DFT results

SnCaSb in Cmcm, no. 63 / r²SCAN+rVV10 / bare conduction-electron plasma energy E_p 5.76 eV / minimum unscreened plasma energy over polarizations 5.18 eV / ħω of the lowest plasmon 13.79 eV / LSPR quality factor −ε′/ε″ (λ = 633 nm) 0.56 / fraction of incident sunlight absorbed by an opaque specimen 30 % / daylight transmittance of a 10 nm film 24 %
RhFe₃Nb₂ in P6₃/mmc, no. 194 / DFT (r2SCAN) / bare conduction-electron plasma energy E_p 2.33 eV / minimum unscreened plasma energy over polarizations 1.87 eV / ħω of the lowest plasmon 9.68 eV / LSPR quality factor −ε′/ε″ (λ = 633 nm) 0.11 / fraction of incident sunlight absorbed by an opaque specimen 35 % / daylight transmittance of a 10 nm film 16 %